* tetragonal SnNiRhLaAs (P4/nmm, #129), (100) facet, 4.3 Å film: HSEsol (remark: doubtful: it includes the strain energy of another functional's geometry) E_surf 1.21 J/m²
* orthorhombic Ni2Y6Li (Immm, #71), (011) facet, no spin: DFT (PBEsol) E_surf 1.06 J/m²